Computed values

Q: What does r2SCAN+rVV10 give for C₁₄H₁₄CdN₄S₂ (P2₁/c)?
A: The energy above the convex hull is 207 meV per atom, the cohesive energy is 4.82 eV per atom and the density is 1.76 g/cm³.

Task: estimate the r2SCAN+rVV10 result for Cs₂AgPuBr₆ (P3̄m1).
Answer: energy above the convex hull 0.0 meV per atom, cohesive energy 3.46 eV per atom and density 5.21 g/cm³

Task: estimate the r2SCAN+U+rVV10 result for Mn3VCl8 (R-3m).
Answer: energy above the convex hull 0.0 meV per atom and density 3.07 g/cm³

Task: estimate the r2SCAN+rVV10 result for CdSnBr₄ (C2/m).
Answer: energy above the convex hull 39 meV per atom, cohesive energy 2.69 eV per atom, density 4.86 g/cm³ and formation energy with SOC -0.892 eV per atom

Q: What does r2SCAN+U give for Bi₂NiO₆ (P4₂/mnm)?
A: The energy above the convex hull is 13 meV per atom, the density is 8.38 g/cm³ and the formation energy with SOC is -0.959 eV per atom.

Task: estimate the r2SCAN+rVV10 result for C11H14N2O6S (P21).
Answer: energy above the convex hull 210 meV per atom, cohesive energy 4.74 eV per atom and density 1.54 g/cm³

Task: estimate the r2SCAN result for Zn₂InGaO₅ (Cm).
Answer: energy above the convex hull 29 meV per atom, cohesive energy 4.30 eV per atom and density 6.20 g/cm³

Task: estimate the r2SCAN result for CaMn₂As₂ (I4/mmm).
Answer: energy above the convex hull 84 meV per atom, cohesive energy 3.69 eV per atom and density 4.87 g/cm³

Task: estimate the r2SCAN+rVV10 result for LaPtCl (R3̄m).
Answer: energy above the convex hull 67 meV per atom, cohesive energy 5.76 eV per atom, density 7.68 g/cm³ and formation energy with SOC -1.842 eV per atom

Task: estimate the r2SCAN result for Sr₂LaTaO₆ (P2₁/c).
Answer: energy above the convex hull 5 meV per atom, cohesive energy 6.62 eV per atom, density 6.52 g/cm³ and formation energy with SOC -3.371 eV per atom

Q: What does r2SCAN give for NaNd(SO₄)₂·H₂O (P3₁21) (remark: 4f levels left out)?
A: The energy above the convex hull is 0.0 meV per atom and the density is 3.46 g/cm³.

Task: estimate the r2SCAN+rVV10 result for C12H10CuN4O11 (P-1).
Answer: energy above the convex hull 372 meV per atom, cohesive energy 4.90 eV per atom and density 1.94 g/cm³

Q: What does r2SCAN+U+rVV10 give for Ag₃FeBr₆ (P2₁)?
A: The energy above the convex hull is 50 meV per atom and the density is 5.20 g/cm³.

Task: estimate the r2SCAN+U result for CrVO₃ (P1).
Answer: energy above the convex hull 7 meV per atom and density 5.05 g/cm³

Task: estimate the r2SCAN+rVV10 result for Cs₂Li₂HfPo₄ (C222).
Answer: energy above the convex hull 0.0 meV per atom, cohesive energy 3.36 eV per atom, density 6.10 g/cm³ and formation energy with SOC -0.919 eV per atom

Q: What does r2SCAN give for PaSiO₄ (I4₁/amd)?
A: The energy above the convex hull is 13 meV per atom, the cohesive energy is 7.15 eV per atom, the density is 6.84 g/cm³ and the formation energy with SOC is -3.412 eV per atom.

Task: estimate the r2SCAN+rVV10 result for Cs₃Ca₂At₂Cl₅ (I4/mmm).
Answer: energy above the convex hull 0.0 meV per atom, density 4.08 g/cm³ and formation energy with SOC -2.333 eV per atom

Task: estimate the r2SCAN result for ideal β-cristobalite silica.
Answer: energy above the convex hull 25 meV per atom, cohesive energy 6.45 eV per atom and density 1.97 g/cm³
In experiments on SiO2 (Fd-3m), the density is 2.2 g/cm³ (β-cristobalite, high-temperature form). In experiments on SiO2 (phase not stated), the cohesive energy is 1864.9 kJ/mol (298 K).

Task: estimate the r2SCAN result for Rb₃AmF₈ (I4/mmm).
Answer: energy above the convex hull 0.0 meV per atom, cohesive energy 4.08 eV per atom, density 4.73 g/cm³ and formation energy with SOC -3.170 eV per atom

Q: What does r2SCAN+rVV10 give for LiAgNpBr₆ (P3̄1c)?
A: The energy above the convex hull is 5 meV per atom, the cohesive energy is 3.46 eV per atom, the density is 5.36 g/cm³ and the formation energy with SOC is -1.386 eV per atom.

Task: estimate the r2SCAN+rVV10 result for ordered RbGa₀.₅Al₀.₅Se₂ (Fddd).
Answer: energy above the convex hull 40 meV per atom, cohesive energy 3.62 eV per atom and density 3.91 g/cm³

Task: estimate the r2SCAN+rVV10 result for Tl₃Tb₂YS₆ (C2/m) (remark: 4f levels left out).
Answer: energy above the convex hull 0.0 meV per atom, density 6.49 g/cm³ and formation energy with SOC -1.701 eV per atom

Q: What does r2SCAN give for rhombohedral perovskite praseodymium aluminate (remark: 4f levels left out)?
A: The energy above the convex hull is 0.0 meV per atom and the density is 6.67 g/cm³.

Q: What does r2SCAN give for sodium scandium tetrafluoride (P3₁)?
A: The energy above the convex hull is 6 meV per atom, the cohesive energy is 5.30 eV per atom and the density is 3.21 g/cm³.

Q: What does r2SCAN+rVV10 give for Tl₃Y₃NpS₈ (R3̄m)?
A: The energy above the convex hull is 19 meV per atom, the cohesive energy is 5.05 eV per atom, the density is 5.54 g/cm³ and the formation energy with SOC is -1.707 eV per atom.

Task: estimate the r2SCAN+rVV10 result for RbMgZnBr₅ (C2/c).
Answer: energy above the convex hull 32 meV per atom, cohesive energy 2.98 eV per atom and density 3.90 g/cm³

Task: estimate the r2SCAN+rVV10 result for RbNa₂InBr₄ (P2/m).
Answer: energy above the convex hull 44 meV per atom, cohesive energy 3.00 eV per atom and density 3.77 g/cm³

Q: What does r2SCAN+rVV10 give for SrPb₂I₆ (C2/m)?
A: The energy above the convex hull is 6 meV per atom, the cohesive energy is 3.00 eV per atom, the density is 5.35 g/cm³ and the formation energy with SOC is -1.065 eV per atom.

Q: What does r2SCAN+rVV10 give for C₁₀H₁₀F₆N₂O₄ (P2₁/c)?
A: The energy above the convex hull is 212 meV per atom, the cohesive energy is 4.76 eV per atom and the density is 1.74 g/cm³.

Task: estimate the r2SCAN+U+rVV10 result for Cs₃Fe₂Cl₉ (P6₃/mmc).
Answer: energy above the convex hull 0.0 meV per atom and density 3.47 g/cm³

Q: What does r2SCAN give for K₂BaCd₂O₄ (C2/m)?
A: The energy above the convex hull is 16 meV per atom, the cohesive energy is 3.53 eV per atom and the density is 4.68 g/cm³.

Task: estimate the r2SCAN+rVV10 result for SrPb2CdCl8 (P2/m).
Answer: energy above the convex hull 71 meV per atom, cohesive energy 3.42 eV per atom, density 4.19 g/cm³ and formation energy with SOC -1.697 eV per atom